Calculated properties

Crystal & Symmetry & System & Functional & Remark & Result \\
\hline
Be3SeS2 & Cmc21 & - & HSE06 & - & calculated bandgap energy 4.40 eV \\
RbTl(SO4)2 & R32 & - & r2SCAN+rVV10 & - & V/N 14.3 A^3/atom \\
AgZn2GaS4 & I-42m & - & r2SCAN shifted to the HSE06 gap & - & static refractive index n(0) 2.36; high-frequency dielectric constant 5.57; index of refraction at 589 nm 2.48; birefringence Δn at long wavelengths 0.017; refractive-index anisotropy at 589 nm 0.017; optical absorption edge at 1 μm⁻¹ (direct transitions only) 2.78 eV \\
La5Ir2Ge5 & C2/m & - & r2SCAN & - & Fermi-level DOS including spin-orbit effects 0.52 per eV per atom \\
MoGe2 & P6222 & - & PBEsol & - & enthalpy of formation -0.19 eV per atom \\
MoO2(101) (P42/mnm) on AlAs(110) (F-43m) & - & - & r2SCAN+rVV10 with HSE06 band edges & this method failed a lab check: a barrier's change between two metals on one substrate & barrier height Φ_Bn 1.27 eV; barrier height Φ_Bp 0.71 eV \\
CaSc5Pt6 & Cmmm & - & r2SCAN & - & DOS at the Fermi level 0.50 per eV per atom \\
Rb2(C6HO4Cl2)2(C6H2O4Cl2)·6H2O & P-1 & H vacancy, 2i site, fractional coordinates 0.09, 0.22, 0.41, in equilibrium with the competing phases the host would decompose into & r2SCAN+rVV10 with HSE06 band edges & further charges may be stable & formation energy at the VBM for charge state -1 2.30 eV \\
amorphous Si0.7Ge0.3O2 on Si & - & - & r2SCAN with hybrid band edges & a learned potential made the glass; this method failed its lab check & E_c(insulator) - E_c(semiconductor) 2.339 eV; E_v(semiconductor) - E_v(insulator) 4.699 eV \\
BaB2S3O13 & Pnma & - & r2SCAN & - & V/N 12.6 A^3/atom \\
CaLu2O4 & Fd-3m & conduction-band electrons & r2SCAN + SOC & - & Seebeck coefficient at 600 K and a carrier concentration of 1e+18 cm⁻³ -471 μV/K; Seebeck coefficient at 600 K and a carrier concentration of 1e+19 cm⁻³ -276 μV/K; Seebeck coefficient at 600 K and a carrier concentration of 1e+20 cm⁻³ -110 μV/K \\
Al3P2As & I-4m2 & - & vdW-DF-cx & - & hole effective mass (harmonic mean over directions) 0.308 mₑ \\
Bi6FeTi4O18 & Fmm2 & - & HSE06 & - & maximum magnitude of the atomic-sphere moment μ(Fe) 3.29 μ_B \\
Be2Si5O12 & C2 & - & r2SCAN & - & calculated bandgap energy 6.32 eV \\
InP & - & complex of N on the P site and Sn on the In site & r2SCAN & - & E(d = 4.9 Å) − E(nearest pair) for q = +1 (lowest found) -0.16 eV \\
Ca3Al2Ge4(010) slab & C2/m & 4.1 Å thick film & PBEsol & - & workfunction 3.64 eV \\
AlB2-type MgB2 & - & - & r2SCAN & - & relative spread of the superconducting gap over the Fermi surface (r2SCAN, with any SOC correction) 181 %; clean-limit λ_L (r2SCAN, SOC-corrected where applicable) 36 nm; coherence length ξ of the defect-free superconductor from r2SCAN, with any correction for spin-orbit interaction 49 nm; r2SCAN λ⟨ω²⟩ with spin-orbit correction where applied 2929 meV²; logarithmic moment ω_log of the Eliashberg spectral function at the r2SCAN level, after any spin-orbit correction 61.4 meV \\
K2AgSb3O9 & Pn-3 & Cr on the Sb site, defect formation energy minimized over growth conditions & r2SCAN with HSE06 band edges & - & formation energy at the VBM for charge state +1 1.59 eV; formation energy at the VBM for charge state 0 2.44 eV; formation energy at the VBM for charge state -1 4.05 eV; formation energy at the VBM for charge state -2 6.69 eV \\
TiAs2O6F2 & P-3 & on the lattice of TiP2O6F2 & HSE06+D3 & - & lowest zone-center optical phonon frequency (negative if imaginary) 83.59 cm-1 \\
Ba3ZnO4 & R-3c & - & r2SCAN & - & net magnetic moment μ 0.00 μB/atom \\
Ba on SiGe(001) & - & - & r2SCAN & - & interfacial energy γ -0.77 J m-2 \\
Ra2Cu2PuSe5 & C2/m & - & r2SCAN+rVV10 & - & electron band mass 4.60 mₑ \\
Y3NbPd12 & P4/mmm & - & r2SCAN & - & mean atoms-in-molecules (AIM) charge on Y 1.73 e; mean atoms-in-molecules (AIM) charge on Nb 1.52 e; mean atoms-in-molecules (AIM) charge on Pd -0.56 e \\
Ba2Ag3In6 & P31m & neutral antisite In on the Ba sublattice, 33-atom simulation cell & HISS & - & average DOS within approximately ±0.4 eV of the Fermi level 0.402 states/eV per atom \\